Simulation summary

compound  space group  functional  result
Cu4Au5  #139  SevenNet-0 (machine-learned potential)  unit-cell volume (Z = 2) 277.7 Å³
In3HgBa  #107  r²SCAN  unit-cell volume 294.6 Å³; number of formula units Z 2
SrCP2  R-3m  PBEsol  unit-cell volume (hexagonal axes, Z = 3) 358.0 Å³
LaCu4Al  Cmmm  BEEF-vdW  unit-cell volume 204.1 Å³; number of atoms in the cell 12; volume per atom 17.01 Å³
AlNiRu2  #225  optPBE-vdW  unit-cell volume (16 atoms) 210.0 Å³
Zr2TaS5Te  Cm  rVV10  unit-cell volume 426.6 Å³; number of formula units Z 2; volume per atom 23.70 Å³
NiCo2RuSi8  #12  GFN1-xTB (tight binding)  unit-cell volume 349.5 Å³; number of formula units Z 2
AgCaSeBr  #166  r2SCAN+D3(BJ)  unit-cell volume (hexagonal axes) 630.5 Å³; number of formula units Z 6
BiCuRb2F6  #123  PET-MAD-S 1.6 (machine-learned potential)  unit-cell volume 183.1 Å³; number of formula units Z 1
Ti2ScN2  #166  r²SCAN  unit-cell volume (hexagonal axes) 179.7 Å³; number of formula units Z 3
Bi2ScYO8  #3  PBEsol  unit-cell volume 156.5 Å³; number of formula units Z 1
Pt3NiO8  #164  rev-vdW-DF2  unit-cell volume 135.8 Å³; number of formula units Z 1